Computed values

[DFT-PBE] Al/Al(100) at 280 K and 0.5 ML/s: terrace migration energy E_m = 0.429 eV, step-down diffusion barrier = 0.416 eV